DFT results

Formula	Symmetry	Method	Result
Ni3Mg	I4/mmm	PBEsol	unit cell volume (Z = 2) 93.52 Å³; volume per atom 11.69 Å³
Li4Mn2AgSb3	Imm2	r²SCAN	unit cell volume 413.8 Å³; number of atoms in the cell 20
PtAg7	Fm-3m	r²SCAN	unit cell volume 541.6 Å³; number of atoms in the cell 32; volume per atom 16.92 Å³
BePdS2	P42/mmc	HSE06	unit cell volume 131.8 Å³; number of atoms in the cell 8
TaNbTiSi6	P2	HSE06	unit cell volume 128.1 Å³; number of atoms in the cell 9; volume per atom 14.23 Å³
Cs2PbO3	Cmcm	r²SCAN	unit cell volume 543.4 Å³; number of formula units Z 4
Ti4GeC2Sb	P-6m2	OFR2	unit cell volume 111.6 Å³; number of atoms in the cell 8
Hg2Cd6S7Se	P3m1	r²SCAN	unit cell volume 417.6 Å³; number of formula units Z 1
Sc3O5	P-6m2	r²SCAN	unit cell volume (8 atoms) 99.68 Å³
TaAu6Ni	P4/mmm	vdW-DF2	unit cell volume (Z = 1) 153.4 Å³
In6AlGaSe8	Amm2	r²SCAN	unit cell volume 905.5 Å³; number of formula units Z 2
V6Pd3Ni2Ag	C2/m	MACE-MPA-0 (machine-learned potential)	unit cell volume (24 atoms) 329.0 Å³; volume per atom 13.71 Å³
Pt3Ni5Si8	Cm	PBE	unit cell volume (Z = 2) 430.6 Å³; volume per atom 13.46 Å³
Zr4Ti2NbBi	Amm2	PBEsol	unit cell volume (Z = 2) 327.0 Å³
Cu2NiTiO4	P2/c	r2SCAN+U	unit cell volume (16 atoms) 179.2 Å³; volume per atom 11.20 Å³
titanium nitride (TiN)	-	GFN1-xTB (tight binding)	unit cell volume 73.50 Å³; number of formula units Z 4
BaCdOS	P63mc	PBEsol	unit cell volume 186.6 Å³; number of atoms in the cell 8; volume per atom 23.33 Å³
Pb3SSe2	C2/c	HSE06	unit cell volume 682.1 Å³; number of atoms in the cell 24
antifluorite rubidium sulfide	-	PBE+D2	unit cell volume (12 atoms) 454.2 Å³; volume per atom 37.85 Å³
LiBaYO3	Cmcm	r2SCAN+rVV10	unit cell volume 347.0 Å³; number of formula units Z 4
elpasolite Rb2NaScF6	-	PBEsol	unit cell volume (Z = 4) 631.2 Å³
akimotoite (MgSiO3)	R-3	LDA	unit cell volume (hexagonal axes, Z = 6) 257.4 Å³; volume per atom 8.580 Å³
barium zincate (BaZnO2)	Pbca	r2SCAN+rVV10	unit cell volume 994.6 Å³; number of atoms in the cell 64; volume per atom 15.54 Å³
elpasolite Rb2NaLuF6	-	r²SCAN	unit cell volume (Z = 4) 671.6 Å³